1. SrGeF6 (R-3m): HSE06 hybrid DFT conventional cell volume (hexagonal axes, 24 atoms) 304.9 Å³, volume per atom 12.70 Å³
2. NbW3O8 (niobium tungsten oxide) (Cmmm): PET-OMAD-S (machine-learned potential) conventional cell volume (24 atoms) 269.3 Å³
3. TaNiSi (C2/m): SevenNet-0 (machine-learned potential) conventional cell volume (12 atoms) 164.7 Å³, volume per atom 13.73 Å³
4. NdCr2B6 (Immm): r2SCAN meta-GGA conventional cell volume (18 atoms) 171.4 Å³, volume per atom 9.520 Å³
5. Ge5Si3 (Cm): Tersoff (force field) conventional cell volume 345.6 Å³, number of atoms in the cell 16
6. In4As3Sb (Fmm2): DFT (PBEsol) conventional cell volume 952.8 Å³, number of formula units Z 4
7. lautite (CuAsS) (Pnma): SG4 conventional cell volume 225.7 Å³, number of atoms in the cell 12, volume per atom 18.81 Å³
8. TlBa6Bi5Cl30 (thallium barium bismuth chloride) (P-1): HSEsol conventional cell volume 1342 Å³, number of atoms in the cell 42
9. AlVC2 (aluminum vanadium carbide) (P3m1): DFT (PBEsol) conventional cell volume (Z = 3) 125.3 Å³
10. intermetallic YCoIn5 (P4/mmm): r2SCAN+rVV10 conventional cell volume 151.6 Å³, number of atoms in the cell 7
11. TmMn2O5 (thulium manganese oxide) (Pbam): r2SCAN+U conventional cell volume 341.1 Å³, number of formula units Z 4, volume per atom 10.66 Å³
12. CaAl2Si2-type Cd2BaAs2 (P-3m1): r2SCAN meta-GGA conventional cell volume 138.8 Å³, number of formula units Z 1
13. rutile MgF2 (P42/mnm): r2SCAN meta-GGA conventional cell volume 65.08 Å³, number of formula units Z 2
14. YNbN2 (yttrium niobium nitride) (R-3m): r2SCAN meta-GGA conventional cell volume (hexagonal axes) 147.2 Å³, number of atoms in the cell 12
15. intermetallic AlCu (P4/mmm): PET-OMat-S (machine-learned potential) (remark: doubtful: it relaxed to a cell whose proportions differ from the given one's by over 8%) conventional cell volume 26.68 Å³, number of atoms in the cell 2
16. AgLuPF (R3m): PBE+D3(BJ) conventional cell volume (hexagonal axes, Z = 3) 196.5 Å³, volume per atom 16.38 Å³